compound, symmetry, system, functional, remark, result, measured
cubic CdSe(110)/SiO2(100) (P41212) interface, -, -, r2SCAN+rVV10 with HSE06 band edges, -, hole barrier from CdSe into SiO2 3.27 eV; electron barrier from SiO2 into CdSe -2.89 eV, -
LaPd3Ge, Cmcm, -, r2SCAN, -, (ρλ)_max (worst transport axis) 24.0 ×10⁻¹⁶ Ω m², -
TaRbS2, No. 194, -, HSE06, -, computed minimum direct band gap 1.56 eV, -
Ac2LaCs3Te6, No. 12, -, r2SCAN+rVV10, -, dNN(La–Te) 3.26 angstrom; dNN(Ac–Te) 3.34 angstrom; dNN(Cs–Te) 3.82 angstrom, -
delta-MgB2H8, -, -, r2SCAN, -, crystallographic density Dx 0.95 g/cm³, density = 0.987 g/cm³ (δ)
Cu2B2SeS3, No. 5, "Be(B), in the growth that favours it most", r2SCAN with HSE06 band edges, -, formation energy in the 0 charge state with the Fermi level at the valence band maximum 0.86 eV; formation energy in the -1 charge state with the Fermi level at the valence band maximum 0.95 eV, -
Ta15Ba2O32, No. 148, -, r2SCAN, without LO-TO splitting, ω_max(Γ) 886 1/cm, -
YCoH4, Cmcm, -, r2SCAN, -, total magnetic moment per atom 0.00 μB/atom, -
double perovskite TiNiLa2O6, -, -, HSE06, -, computed minimum direct band gap 4.59 eV, -
CoCa2Si2, No. 12, -, r2SCAN, -, C46 4.2 GPa, -
Ni7Fe6Mn, No. 123, -, PBEsol, -, total magnetic moment per atom 1.44 μB/atom, -
CaP2S6, C2/c, at 600 K, r2SCAN, -, lattice thermal conductivity κL 0.73 W/mK; isotopically pure κph 0.73 W/mK; lattice thermal conductivity at a grain size of 100 nm 0.70 W/mK; lattice thermal diffusivity 0.44 mm²/s; volumetric heat capacity at constant volume 1.66 MJ/(m³ K); Cv-weighted anharmonic phonon linewidth as % of frequency 8.0, -